Calculated properties

Within mBEEF, AgIn2NiBi2 (space group F222, orthorhombic) is found to have a unit cell volume of 534.6 Å³, a number of formula units Z of 4 and a volume per atom of 22.28 Å³.